{"compound": "SnTiO4", "space_group": "Cmmm", "method": "DFT-r2SCAN", "bulk over shear modulus": 2.03, "longitudinal sound speed [km/s]": 8.03, "transverse sound speed [km/s]": 4.38, "mean sound speed [km/s]": 4.89, "Debye temperature [K]": 649, "minimum lattice thermal conductivity [W/(m K)]": 1.9}
{"compound": "La3Mg7Al4", "space_group": "C2/m", "method": "DFT-r2SCAN", "remark": "metallic, and in good metals electrons carry most of the heat", "bulk over shear modulus": 1.59, "longitudinal sound speed [km/s]": 5.18, "transverse sound speed [km/s]": 3.03, "mean sound speed [km/s]": 3.36, "Debye temperature [K]": 343, "minimum lattice thermal conductivity [W/(m K)]": 0.73}
{"compound": "ScRu2Si2", "space_group": "I4/mmm", "method": "DFT-r2SCAN", "remark": "metallic, and in good metals electrons carry most of the heat", "bulk over shear modulus": 2.42, "longitudinal sound speed [km/s]": 6.50, "transverse sound speed [km/s]": 3.35, "mean sound speed [km/s]": 3.75, "Debye temperature [K]": 446, "minimum lattice thermal conductivity [W/(m K)]": 1.2}
{"compound": "Ba2Zn(PO4)2", "space_group": "C2/m", "method": "DFT-r2SCAN", "bulk over shear modulus": 2.87, "longitudinal sound speed [km/s]": 4.83, "transverse sound speed [km/s]": 2.36, "mean sound speed [km/s]": 2.65, "Debye temperature [K]": 312, "minimum lattice thermal conductivity [W/(m K)]": 0.83}
{"compound": "Pd6Mg2BP", "space_group": "P-1", "method": "DFT-r2SCAN", "remark": "metallic, and in good metals electrons carry most of the heat", "bulk over shear modulus": 4.37, "longitudinal sound speed [km/s]": 4.60, "transverse sound speed [km/s]": 1.92, "mean sound speed [km/s]": 2.18, "Debye temperature [K]": 262, "minimum lattice thermal conductivity [W/(m K)]": 0.77}
{"compound": "SrGe2", "space_group": "R-3m", "method": "DFT-r2SCAN", "remark": "metallic, and in good metals electrons carry most of the heat", "bulk over shear modulus": 1.43, "longitudinal sound speed [km/s]": 4.48, "transverse sound speed [km/s]": 2.70, "mean sound speed [km/s]": 2.98, "Debye temperature [K]": 300, "minimum lattice thermal conductivity [W/(m K)]": 0.63}
{"compound": "Zn2ScLa", "space_group": "P4/mmm", "method": "DFT-r2SCAN", "remark": "metallic, and in good metals electrons carry most of the heat", "bulk over shear modulus": 2.23, "longitudinal sound speed [km/s]": 4.11, "transverse sound speed [km/s]": 2.18, "mean sound speed [km/s]": 2.43, "Debye temperature [K]": 258, "minimum lattice thermal conductivity [W/(m K)]": 0.60}
{"compound": "TaNb2Au2", "space_group": "I4/mmm", "method": "DFT-r2SCAN", "remark": "metallic, and in good metals electrons carry most of the heat", "bulk over shear modulus": 2.93, "longitudinal sound speed [km/s]": 4.44, "transverse sound speed [km/s]": 2.15, "mean sound speed [km/s]": 2.42, "Debye temperature [K]": 276, "minimum lattice thermal conductivity [W/(m K)]": 0.72}
{"compound": "cubic PbHfO3", "space_group": "Pm-3m", "method": "DFT-r2SCAN", "bulk over shear modulus": 1.90, "longitudinal sound speed [km/s]": 5.46, "transverse sound speed [km/s]": 3.03, "mean sound speed [km/s]": 3.38, "Debye temperature [K]": 416, "minimum lattice thermal conductivity [W/(m K)]": 1.1}
{"compound": "CaThBr6", "space_group": "Pmma", "method": "r²SCAN+rVV10", "bulk over shear modulus": 2.18, "longitudinal sound speed [km/s]": 2.82, "transverse sound speed [km/s]": 1.50, "mean sound speed [km/s]": 1.68, "Debye temperature [K]": 163, "minimum lattice thermal conductivity [W/(m K)]": 0.34}
{"compound": "BiCoSe", "space_group": "P213", "method": "DFT-r2SCAN", "bulk over shear modulus": 1.42, "longitudinal sound speed [km/s]": 4.42, "transverse sound speed [km/s]": 2.66, "mean sound speed [km/s]": 2.94, "Debye temperature [K]": 327, "minimum lattice thermal conductivity [W/(m K)]": 0.75}
{"compound": "ReCsF6", "space_group": "R-3", "method": "DFT-r2SCAN", "bulk over shear modulus": 2.35, "longitudinal sound speed [km/s]": 2.12, "transverse sound speed [km/s]": 1.10, "mean sound speed [km/s]": 1.23, "Debye temperature [K]": 140, "minimum lattice thermal conductivity [W/(m K)]": 0.35}
{"compound": "CoMn3Si", "space_group": "P213", "method": "DFT-r2SCAN", "remark": "metallic, and in good metals electrons carry most of the heat", "bulk over shear modulus": 1.50, "longitudinal sound speed [km/s]": 6.05, "transverse sound speed [km/s]": 3.59, "mean sound speed [km/s]": 3.98, "Debye temperature [K]": 512, "minimum lattice thermal conductivity [W/(m K)]": 1.4}
{"compound": "Hf3V8In", "space_group": "R3m", "method": "DFT-r2SCAN", "remark": "metallic, and in good metals electrons carry most of the heat", "bulk over shear modulus": 2.35, "longitudinal sound speed [km/s]": 4.46, "transverse sound speed [km/s]": 2.32, "mean sound speed [km/s]": 2.60, "Debye temperature [K]": 303, "minimum lattice thermal conductivity [W/(m K)]": 0.78}
{"compound": "Ca3Ga3NbSi2O14", "space_group": "P321", "method": "DFT-r2SCAN", "bulk over shear modulus": 2.80, "longitudinal sound speed [km/s]": 6.29, "transverse sound speed [km/s]": 3.09, "mean sound speed [km/s]": 3.48, "Debye temperature [K]": 448, "minimum lattice thermal conductivity [W/(m K)]": 1.3}
{"compound": "VAs2O7", "space_group": "P21", "method": "r²SCAN+U", "bulk over shear modulus": 1.74, "longitudinal sound speed [km/s]": 5.08, "transverse sound speed [km/s]": 2.90, "mean sound speed [km/s]": 3.22, "Debye temperature [K]": 400, "minimum lattice thermal conductivity [W/(m K)]": 1.1}